Computed values

| Compound | Symmetry | Method | Result |
|---|---|---|---|
| BaTm2Se4 | Pnma | r²SCAN+rVV10 | minimum Tm–Se interatomic distance 2.77 Å; minimum Ba–Se interatomic distance 3.28 Å |
| AlSbO3 | R-3 | r²SCAN+rVV10 | minimum Al–O interatomic distance 1.89 Å; minimum Sb–O interatomic distance 1.97 Å |
| Yb3Ge5 | P-62m | r2SCAN | Ge–Ge nearest-neighbor distance 2.56 Å; minimum Yb–Ge interatomic distance 3.04 Å |
| Cm2PoO2 | I4/mmm | r2SCAN | shortest Cm–O bond length 2.33 Å; shortest Cm–Po bond length 3.54 Å |